Calculated properties

Hf3GeO8 (space group I-42m) by HSE => calculated band gap 6.37 eV